Simulation summary

## CsCaCdI5 (C2/c, monoclinic)
r2SCAN+rVV10 results
avg. Bader charge (Cs): 0.83 e
avg. Bader charge (Ca): 1.53 e
avg. Bader charge (Cd): 0.84 e
avg. Bader charge (I): -0.64 e

## Pt3Al (Pm-3m, cubic), -3.6% biaxial strain in the (001) plane
DFT-r2SCAN results
calculated energy gap: 0.00 eV

## AgHg2GaS4 (I-42m, tetragonal)
HSE06+SOC results
S_undoped(900 K) with DOS scattering: -627 μV K⁻¹

## hexagonal close-packed sodium
DFT-r2SCAN results
ρλ along the worst axis: 15.2 ×10⁻¹⁶ Ω m²

## K2AtCl (R-3m)
DFT-HSE06 results
calculated minimum direct band gap: 3.99 eV
calculated band-gap energy (incl. SOC): 3.07 eV
calculated smallest same-k valence-to-conduction gap with SOC: 3.07 eV

## Ti5Ta2Co2Zn (P4/mbm, tetragonal)
DFT-r2SCAN results
unscreened Drude ħω_p: 3.02 eV
unscreened plasma energy (minimum over polarisation directions): 1.50 eV
lowest plasmon frequency: 16.57 eV
solar absorptivity of the opaque material: 41 %
luminous transmittance of a 10 nm thick film: 19 %
spectral width of the indefinite-permittivity range: 0.00 eV

## YNiGa2 (R-3m)
DFT-r2SCAN results
basal-plane resistivity scaling figure of merit (ρ0λ): 10.62 10⁻¹⁶ Ω m²
c-axis resistivity–mean free path product: 30.41 10⁻¹⁶ Ω m²

## InSbTe (Pnma, orthorhombic)
G0W0 from r2SCAN results
electron complexity factor (G0W0): 2.4
G0W0 electron effective mass along the lightest direction: 0.12 m_0
G₀W₀ conduction-band effective mass in the heavy-mass direction: 1.60 m_0
assured Fermi surface complexity factor for electrons from G0W0: 2.4
assured electron DOS mass mde from one-shot GW: 0.52 m_0

## Rb2GaPuCl6 (P2_1/c, monoclinic)
r2SCAN+U results
valence band edge splitting ΔEv between spin channels: 0.51 eV
spin splitting between the conduction band edges: 1.63 eV

## anti-CdI2-type silver subfluoride, (01-11) facet
DFT-r2SCAN results
electron work function: 4.61 eV

## Ba2Ca2SbAsO (I4mm, tetragonal), at 600 K
r2SCAN+rVV10 results
κ_lat: 1.6 W m-1 K-1
κ_lat without phonon-isotope scattering: 1.6 W m-1 K-1
polycrystalline lattice thermal conductivity (100 nm grain size): 1.2 W m-1 K-1
phononic thermal diffusivity: 1.1 mm²/s
CV/V: 1.44 MJ/(m³ K)
heat-capacity-weighted anharmonic linewidth-to-frequency ratio in percent: 5.8

## NaCeP2O7 (Pnma, orthorhombic)
r2SCAN+U results
volume per atom: 13.2 A^3/atom

## CsCu2Mn3Te6 (C2/m, monoclinic)
r2SCAN+rVV10 results
per-atom electron population of the occupied Te(5s) states: 1.9
mean energy of the filled tellurium 5s states measured from the Fermi level: -11.45 eV
per-atom electron population of the occupied Te(5p) states: 4.7
mean energy of the filled tellurium 5p states measured from the Fermi level: -2.96 eV

## VNi5Pt6 (Cmmm, orthorhombic)
DFT-r2SCAN results
spontaneous magnetization: 0.33 T
electron spin polarisation at εF: -56 %

## Pa2O2Se2S (R-3m, rhombohedral)
r2SCAN+rVV10 shifted to the HSE06 gap results
long-wavelength index of refraction: 3.25
high-frequency dielectric constant: 10.6
optical constant n at 589 nm: 4.11
static electronic birefringence: 0.068
optical birefringence at 589 nm: 0.342
photon energy hν at the 1 per micron onset of direct absorption: 1.36 eV

## CaMnZnP2 (P3m1)
DFT-r2SCAN results
maximum atomic magnetic moment μ_max: 3.88 μB
spontaneous magnetization: 0.00 T
magnetic energy difference ΔE = E_other − EFM (lowest-energy other order): -212 meV per magnetic atom